At the HISS level, A15 triniobium aluminide in Pm-3n shows a DOS near EF (about ±0.2 eV) of 1.227 states/eV per atom. According to HSE, Sr2EuReO6 in C2/m has a calculated direct gap Eg^dir of 0.41 eV. At the r²SCAN level, La2Cu2Au3 in Cmcm shows a worst-axis ρ0λ of 23.2 ×10⁻¹⁶ Ω m². According to r²SCAN, LaNiAgGe2 in I-4m2 has a volume-normalized absorption cross section of a small nanosphere in water (400–700 nm) of 17 μm²/μm³ and a volume-normalized absorption cross section of a small nanosphere in water (700–1350 nm) of 8.7 μm²/μm³. According to r2SCAN+rVV10 shifted to the HSE06 gap, Pb2HgO2I2 in C2/m has an absorption threshold for vertical transitions at α = 1 μm⁻¹ of 3.17 eV, a calculated optical absorption onset relative to Eg of 0.52 eV, an absorption threshold for vertical transitions at α = 10 μm⁻¹ of 3.65 eV, a coefficient of direct absorption for 589 nm light of 0.00 per μm and a theoretical maximum power conversion efficiency of a 0.5 μm thick solar cell from direct absorption of 3.1 %. According to r²SCAN, GaAlO3 in Pna21 has a c-axis hole effective mass of 4.5 m0, a hole eff. mass (a direction) of 15 m0 and a hole effective mass along b of 24 m0. At the r2SCAN+U level, bismuth nickel manganese oxide in C2/c (at T = 300 K) shows a lattice contribution to the thermal conductivity along a within one grain of size 100 nm of 1.9 W/m-K, a κL ∥ b (within one 100 nm grain) of 2.0 W/m-K and a κL along c in a single 100 nm grain of 1.9 W/m-K. According to r²SCAN, La2ThTaO6Cl3 in Pm has a Bader volume averaged over La sites of 17.8 Å3, a Bader volume averaged over Th sites of 17.7 Å3, a Bader volume averaged over Ta sites of 9.3 Å3, a Bader volume averaged over O sites of 12.1 Å3 and a Bader volume averaged over Cl sites of 24.7 Å3. According to r2SCAN shifted to the HSE06 gap, Li2PaS3 in C2/m has a static refractive index n(0) of 2.30, a high-frequency dielectric constant ε∞ of 5.30, a refractive index at 589 nm of 2.48, an optical anisotropy Δn in the long-wavelength limit of 0.102, a birefringence at 589 nm of 0.237 and an absorption threshold for vertical transitions at α = 1 μm⁻¹ of 1.96 eV. At the r²SCAN level, Co4Zn3 in I4/mmm shows an unscreened intraband plasma energy of 6.70 eV, a smallest principal value of unscreened ħω_p of 5.86 eV, a lowest plasmon excitation energy of 13.30 eV, a Q_LSP (−ε′/ε″) at 633 nm of 0.51, a solar absorptance of an opaque sample of 31 % and a luminous transmittance of a 10 nm thick film of 24 %. According to r2SCAN+rVV10, SrTh3Sb2 in P4/nmm has a B0 of 65 GPa. According to HSE, nitrogen at the sulfur position next to tantalum at the molybdenum position in 2H-molybdenum(IV) sulfide in P63/mmc has a pair binding energy for (N(S)–Ta(Mo))⁰ formed from N(S)⁰ + Ta(Mo)⁻ + h⁺ (energy released on pairing) of 0.35 eV, a pair binding energy for (N(S)–Ta(Mo))⁻ formed from N(S)⁰ + Ta(Mo)⁻ (energy released on pairing) of 0.07 eV and a pair binding energy for (N(S)–Ta(Mo))²⁻ formed from N(S)⁻ + Ta(Mo)⁻ (energy released on pairing) of -0.47 eV. According to HSE, BaReF6 in R-3 has a magnetization M of 0.38 Bohr magnetons per atom. According to r2SCAN+rVV10, MgZnSe2 in R3m has a magnetization M of 0.00 Bohr magnetons per atom. According to r²SCAN, the 151Eu Mössbauer parameters of Eu3Rh4Al12 in P63/mmc has a δ(Eu) relative to EuF3 of -6.5 mm/s, an electric quadrupole interaction parameter eQV_zz for europium of 18.34 mm/s, a Vzz(Eu) of 14.6 ×10²¹ V/m² and a Eu-site field-gradient asymmetry parameter of 0.16. According to r²SCAN, ScZrPd2 in Cmcm has an absolute value of the nuclear quadrupole coupling constant of zirconium of 5.60 MHz and a highest NQR transition frequency for Zr of 1.58 MHz. At the r²SCAN level, Na2TaVSe4 in P-6m2 shows a magnetization M of 0.00 Bohr magnetons per atom. At the SCAN0 level, tetragonal barium dioxide (under uniaxial strain of -1.5% in the [110] direction) shows a calculated smallest direct gap of 4.838 eV. According to optB88-vdW, RbK2OCl in P4/mbm has an E_form of -1.76 eV atom⁻¹. At the vdW-DF-cx level, ScInTe3 in Cmc21 shows an exfoliation energy of 19.5 meV/Å². According to r²SCAN, the ScMgPt2Ga4(0 0 1) surface in Amm2 (Sc-terminated, with 2 Ga beneath) has a work function Φ of 3.46 eV. According to r²SCAN, TaNbSi2Sb2 in P4mm has a B0 of 145 GPa. At the r²SCAN level, HfTiAu4 in P4/mmm shows an imaginary part of the interband dielectric function at 0.5 eV of 20, an imaginary part of the interband dielectric function at 0.75 eV of 30, an imaginary part of the interband dielectric function at 1 eV of 24, an imaginary part of the interband dielectric function at 1.25 eV of 19, an imaginary part of the interband dielectric function at 1.5 eV of 18 and an imaginary part of the interband dielectric function at 2 eV of 20. According to r²SCAN, Y2Pd9Ag in P4/mmm has an ε1 at 633 nm of 4.9 and an imaginary relative permittivity (2nk) at 633 nm of 16.